Computed values

Formula & Space group & Functional & Result \\
\hline
PrNi3In6 & Pmmn & DFT (r2SCAN) & ρλ product along the least favorable axis 35.0 ×10⁻¹⁶ Ω m² \\
Sr$_{2}$Ni$_{3}$IrSb$_{4}$ & P-4m2, #115 & DFT (r2SCAN) & ρλ product along the least favorable axis 41.7 ×10⁻¹⁶ Ω m²; spin polarization P of the electric current 2 % \\
Y2PtAu3Al4 & P-4m2 & DFT (r2SCAN) & ρλ product along the least favorable axis 22.2 ×10⁻¹⁶ Ω m² \\
TaPd6Sn & P4/mmm & DFT (r2SCAN) & ρλ product along the least favorable axis 21.5 ×10⁻¹⁶ Ω m² \\
LaGe5 & Immm & DFT (r2SCAN) & ρλ product along the least favorable axis 18.2 ×10⁻¹⁶ Ω m² \\
Ni$_{3}$PtSi$_{2}$ & P4mm, #99 & DFT (r2SCAN) & ρλ product along the least favorable axis 32.7 ×10⁻¹⁶ Ω m² \\
Y$_{2}$Pd$_{3}$AgAl$_{4}$ & P-4m2, #115 & DFT (r2SCAN) & ρλ product along the least favorable axis 18.8 ×10⁻¹⁶ Ω m² \\
TiIr$_{2}$Cu & P4/mmm, #123 & DFT (r2SCAN) & ρλ product along the least favorable axis 20.4 ×10⁻¹⁶ Ω m²; spin polarization P of the electric current -17 % \\
In$_{3}$Ga$_{12}$Sn & P4/mmm, #123 & DFT (r2SCAN) & ρλ product along the least favorable axis 13.1 ×10⁻¹⁶ Ω m² \\
Cu4P & I-42m & DFT (r2SCAN) & ρλ product along the least favorable axis 32.6 ×10⁻¹⁶ Ω m² \\
Ca2Au2Al & C2/m & DFT (r2SCAN) & ρλ product along the least favorable axis 26.8 ×10⁻¹⁶ Ω m² \\
Y6CoRh2 & P21/c & DFT (r2SCAN) & ρλ product along the least favorable axis 39.5 ×10⁻¹⁶ Ω m² \\